Computed values

Calculations on Ni4LaCaSi2 (No. 187) with r2SCAN yield a NN Ni–Si separation of 2.33 angstrom, a NN Ca–Ni separation of 2.86 angstrom and a NN La–Ni separation of 2.91 angstrom.
With r²SCAN+rVV10 with HSE06 band edges, we obtain for O on Se's site in orthorhombic Sb2Se3 (Pnma) (site 4c at 0.24 0.25 0.23, in the growth that favours it most) (remark: The perfect crystal gains by a distortion that a defect or a carrier set off in another calculation, so it is probably unstable at 0 K, and these numbers are for the undistorted form) an E_form at the VBM (q = 0) of 0.43 eV, an E_form at the VBM (q = -1) of 2.03 eV and an E_form at the VBM (q = -2) of 2.82 eV.
Calculations on Na on the Co site in delafossite PdCoO2 (R-3m) (substitution level 1/7) with r2SCAN yield an energy of substitution of 1.63 eV.
With r²SCAN+rVV10, we obtain for InY2K3Se6 (No. 12) a Bader volume averaged over K sites of 21.2 Å3, a Bader volume averaged over Y sites of 15.3 Å3, a Bader volume averaged over In sites of 17.2 Å3 and a Bader volume averaged over Se sites of 37.6 Å3.
With r2SCAN, we obtain for PdPt2Si (No. 63) a magnetic moment per atom of 0.00 μB per atom.
Calculations on ZrCeSr2N4 (No. 10) (1/1 SL) with HSE06 (remark: doubtful) yield an electron band mass of 0.40 m_e.
Calculations on PtTe2F (No. 12) (300 K) with r²SCAN+rVV10 yield a median group speed of heat-carrying modes in the direction of best heat conduction of 1.9 km/s and a median phonon lifetime (heat-carrying modes, κ_max direction) of 12 ps.
With r2SCAN, we obtain for AgCdAlTe3 (Cm) an E_f of -0.46 eV/atom.
Calculations on the CdMg2S3(100) surface (No. 43) (CdMg2S3 termination above CdMg2S3) with r2SCAN yield a calculated surface bandgap E_g of 2.95 eV.
With r²SCAN+D3(BJ)-ATM, we obtain for post-perovskite SnCaO3 (-1% axial strain in the [100] direction) (remark: without LO-TO splitting) a highest-frequency Γ mode without LO–TO splitting of 702 1/cm.
With r2SCAN, we obtain for Cr2Rh3Zn (Pmmm) (remark: metallic, and in good metals electrons carry most of the heat) a Pugh's ratio B/G of 2.27, a longitudinal speed of sound of 5.56 km/s, a transverse speed of sound of 2.93 km/s, a mean sound velocity v_m of 3.27 km/s, a Debye temperature θ_D of 409 K and a minimum lattice contribution to the thermal conductivity of 1.1 W/m·K.
Calculations on 1L-WSi2N4/1L-PtS2 with HSE06 with r²SCAN's spin-orbit shift yield a calculated E_g(PtS2) of 2.621 eV and a calculated E_g(WSi2N4) of 2.730 eV.
With r2SCAN, we obtain for MgNi2Ir (Cmmm) a modulus of elasticity in shear of 87.7 GPa, a Young's modulus (Y) of 229 GPa, a Poisson's coefficient ν of 0.31, a ρ of 11 g/cm³, a bulk modulus of 196 GPa and a universal elastic anisotropy (A_U) of 1.9.
Calculations on SrGe3S4 (No. 6) with r²SCAN+SOC (remark: The undoped crystal's own electrons and holes change the coefficient by 10 μV/K or more up to 10¹⁸ per cm³ at 900 K, and the second set's often at heavier doping and lower temperature too. Those values hang on the gap, and on giving electrons and holes the same relaxation time. r2SCAN usually makes a gap too narrow. HSE06 gives these bands a gap of 1.19 eV) yield an undoped Seebeck coefficient at 600 K in the density-of-states scattering model of -741 μV/K and an undoped Seebeck coefficient at 900 K in the density-of-states scattering model of -509 μV/K.
With r²SCAN+rVV10, we obtain for Y4As2TeSe (No. 10) a width of the photon-energy range with hyperbolic dispersion of 0.00 eV and an average interband ε₂ between 800 and 2500 nm of 4.5.
With r²SCAN+rVV10, we obtain for InSb2Se (No. 6) an elastic modulus c46 of 0.4 GPa.
Calculations on CeTh2O6 (P-3m1) with r2SCAN yield a NN Ce–O separation of 2.35 angstrom and a NN Th–O separation of 2.40 angstrom.
With r²SCAN+rVV10, we obtain for PdTl2Te2 (No. 55) a compression modulus of 34 GPa.
Calculations on Ag3Pr2CsTe5 (No. 63) (300 K) with r²SCAN+rVV10 yield a κ_ph of 0.74 W/m·K, an isotopically pure lattice thermal conductivity of 0.74 W/m·K, a lattice thermal conductivity including grain-boundary scattering (100 nm grains) of 0.58 W/m·K, a phonon thermal diffusivity of 0.59 mm²/s, a C_V/V of 1.26 MJ/(m³ K) and an anharmonic linewidth/frequency (heat-capacity-weighted, %) of 5.7.
Calculations on CoNa2H2F8 (No. 12) with r²SCAN+U yield a valence-band hole effective mass at an angle of 17° to c of 7.5 m_e, a hole effective mass at 17° from the normal to the bc plane of 16 m_e and a m_h* along b of 16 m_e.
Calculations on In3Au8Ag2 (No. 12) with r2SCAN yield an average net Bader charge per Ag atom of 0.18 e, an average net Bader charge per Au atom of -0.36 e and an average net Bader charge per In atom of 0.84 e.
With r²SCAN+SOC, we obtain for holes in La2O4 (No. 12) a Seebeck coefficient S at T = 600 K and doping concentration 1e+18 cm⁻³ of 799 μV/K, a Seebeck coefficient S at T = 600 K and doping concentration 1e+19 cm⁻³ of 601 μV/K, a Seebeck coefficient S at T = 600 K and doping concentration 1e+20 cm⁻³ of 404 μV/K and a Seebeck coefficient S at T = 600 K and doping concentration 1e+21 cm⁻³ of 219 μV/K.
Calculations on Ru2CuO6 (No. 60) with r²SCAN+U yield a largest atomic magnetic moment of 1.15 μ_B and a volume magnetization μ_0M of 0.00 T.
With r2SCAN, we obtain for Sn3Au4MgBa2 (No. 115) a ρλ along the worst axis of 28.1 ×10⁻¹⁶ Ω m².